First-principles data

With hybrid DFT (HSE06), we obtain for HgZn6O7 (space group R3) a volume of the unit cell (hexagonal axes, 42 atoms) of 528.8 Å³ and a volume per atom of 12.59 Å³.
Calculations on Mo1 O4 Zn1 (space group I41/a, #88) with PET-MAD-S 1.6 (machine-learned potential) yield a unit cell volume of 269.3 Å³, a number of formula units Z of 4 and a volume per atom of 11.22 Å³.